DFT results

1. monoclinic AgAlGe₂O₆ in C2/c, Mn incorporated on the Al sublattice, Δμ from equilibrium with the host's decomposition products: r2SCAN with HSE06 band edges (remark: further charges may be stable) formation energy in the +2 charge state with the Fermi level at the valence band maximum 1.70 eV, formation energy in the -1 charge state with the Fermi level at the valence band maximum 3.39 eV
2. tetragonal CaCu₉Sn₂ in P4/mbm: r2SCAN product of resistivity and electron mean free path along the least favourable axis 23.6 ×10⁻¹⁶ Ω m²